Computed values

* Ca3SbAs [Pmmn], n-type conduction: HSE06 + spin-orbit coupling maximum S²σ/τ at 300 K for abs(S) ≥ 100 μV/K 13 ×10¹⁰ W/(m K² s)
* ZrSe3 [Cmcm], n-type conduction: HSE06 + spin-orbit coupling maximum S²σ/τ at 600 K for abs(S) ≥ 100 μV/K 48 ×10¹⁰ W/(m K² s)
* K3SbS4 [Cmc21], n-type conduction: HSE06 + spin-orbit coupling peak thermoelectric power factor per relaxation time at 300 K 5.5 ×10¹⁰ W/(m K² s), peak thermoelectric power factor per relaxation time at 600 K 9.9 ×10¹⁰ W/(m K² s), peak thermoelectric power factor per relaxation time at 900 K 9.9 ×10¹⁰ W/(m K² s)
* Ba5As2O2 [Ima2], n-type conduction: r2SCAN + spin-orbit coupling peak thermoelectric power factor per relaxation time at 300 K 4.2 ×10¹⁰ W/(m K² s), peak thermoelectric power factor per relaxation time at 600 K 12 ×10¹⁰ W/(m K² s), peak thermoelectric power factor per relaxation time at 900 K 21 ×10¹⁰ W/(m K² s)
* InHgPSe [R3m], hole-type charge carriers: r2SCAN + spin-orbit coupling (remark: The undoped crystal's own electrons and holes change the coefficient by 10 μV/K or more up to 10¹⁸ per cm³ at 300 K, up to 10¹⁹ at 600 K and up to 10¹⁹ at 900 K, and the second set's often at heavier doping and lower temperature too. Those values, of which some even have their sign reversed, hang on the gap, and on giving electrons and holes the same relaxation time. r2SCAN usually makes a gap too narrow. HSE06 gives these bands a gap of 0.55 eV) maximum S²σ/τ at 300 K for abs(S) ≥ 100 μV/K 7.2 ×10¹⁰ W/(m K² s), maximum S²σ/τ at 600 K for abs(S) ≥ 100 μV/K 26 ×10¹⁰ W/(m K² s)
* C10H14CuIS2 [C2/m], n-type conduction: HSE06 + spin-orbit coupling peak thermoelectric power factor per relaxation time at 300 K 5.9 ×10¹⁰ W/(m K² s), peak thermoelectric power factor per relaxation time at 600 K 6.9 ×10¹⁰ W/(m K² s), peak thermoelectric power factor per relaxation time at 900 K 5.9 ×10¹⁰ W/(m K² s)
* AgCdInSe3 [Cm], electrons: r2SCAN + spin-orbit coupling (remark: The undoped crystal's own electrons and holes change the coefficient by 10 μV/K or more up to 10¹⁸ per cm³ at 600 K and up to 10¹⁹ at 900 K, and the second set's often at heavier doping and lower temperature too. Those values hang on the gap, and on giving electrons and holes the same relaxation time. r2SCAN usually makes a gap too narrow. HSE06 gives these bands a gap of 0.71 eV) maximum S²σ/τ at 900 K for abs(S) ≥ 100 μV/K 4.8 ×10¹⁰ W/(m K² s)
* In2Mg3Se6 [R3], hole-type charge carriers: r2SCAN + spin-orbit coupling peak thermoelectric power factor per relaxation time at 300 K 7.2 ×10¹⁰ W/(m K² s), peak thermoelectric power factor per relaxation time at 600 K 15 ×10¹⁰ W/(m K² s), peak thermoelectric power factor per relaxation time at 900 K 19 ×10¹⁰ W/(m K² s)
* AgLaBaSeS2 [Cmcm], hole-type charge carriers: HSE06 + spin-orbit coupling peak thermoelectric power factor per relaxation time at 300 K 6.7 ×10¹⁰ W/(m K² s), peak thermoelectric power factor per relaxation time at 600 K 17 ×10¹⁰ W/(m K² s), peak thermoelectric power factor per relaxation time at 900 K 26 ×10¹⁰ W/(m K² s)
* SnBeAg2Se4 [I-42m], n-type conduction: HSE06 + spin-orbit coupling maximum S²σ/τ at 300 K for abs(S) ≥ 100 μV/K 1.5 ×10¹⁰ W/(m K² s), maximum S²σ/τ at 600 K for abs(S) ≥ 100 μV/K 13 ×10¹⁰ W/(m K² s)
* Ba2BN2F [Pnma], hole-type charge carriers: r2SCAN + spin-orbit coupling maximum S²σ/τ at 300 K for abs(S) ≥ 100 μV/K 9.5 ×10¹⁰ W/(m K² s)
* InZnGeAs3 [Cm], n-type conduction: HSE06 + spin-orbit coupling peak thermoelectric power factor per relaxation time at 300 K 5.1 ×10¹⁰ W/(m K² s), peak thermoelectric power factor per relaxation time at 600 K 19 ×10¹⁰ W/(m K² s), peak thermoelectric power factor per relaxation time at 900 K 36 ×10¹⁰ W/(m K² s)
* Sc2Se2S [C2/m], n-type conduction: HSE06 + spin-orbit coupling peak thermoelectric power factor per relaxation time at 300 K 12 ×10¹⁰ W/(m K² s), peak thermoelectric power factor per relaxation time at 600 K 29 ×10¹⁰ W/(m K² s), peak thermoelectric power factor per relaxation time at 900 K 48 ×10¹⁰ W/(m K² s)
* DyRbS2 [R-3m], hole-type charge carriers: r2SCAN + spin-orbit coupling peak thermoelectric power factor per relaxation time at 300 K 7.8 ×10¹⁰ W/(m K² s), peak thermoelectric power factor per relaxation time at 600 K 19 ×10¹⁰ W/(m K² s), peak thermoelectric power factor per relaxation time at 900 K 37 ×10¹⁰ W/(m K² s)
* ZnAg2SiTe4 [I-42m], n-type conduction: r2SCAN + spin-orbit coupling (remark: The undoped crystal's own electrons and holes change the coefficient by 10 μV/K or more up to 10¹⁸ per cm³ at 600 K and up to 10¹⁹ at 900 K, and the second set's often at heavier doping and lower temperature too. Those values hang on the gap, and on giving electrons and holes the same relaxation time. r2SCAN usually makes a gap too narrow. HSE06 gives these bands a gap of 0.75 eV) maximum S²σ/τ at 300 K for abs(S) ≥ 100 μV/K 4.2 ×10¹⁰ W/(m K² s), maximum S²σ/τ at 600 K for abs(S) ≥ 100 μV/K 14 ×10¹⁰ W/(m K² s), maximum S²σ/τ at 900 K for abs(S) ≥ 100 μV/K 31 ×10¹⁰ W/(m K² s)
* Hf7TiO16 [P1], electrons: HSE06 + spin-orbit coupling (remark: The electrons are so heavy that they may hop rather than move in bands, which the calculation assumes) peak thermoelectric power factor per relaxation time at 300 K 4.8 ×10¹⁰ W/(m K² s), peak thermoelectric power factor per relaxation time at 600 K 4.4 ×10¹⁰ W/(m K² s), peak thermoelectric power factor per relaxation time at 900 K 3.5 ×10¹⁰ W/(m K² s)